Simulation summary

Sc5Mg2Ag2Zn in P4/mbm by r2SCAN -> spectral width of the hyperbolic regime 0.00 eV, absorptive part ε2 of the interband dielectric function averaged from 800 to 2500 nm 37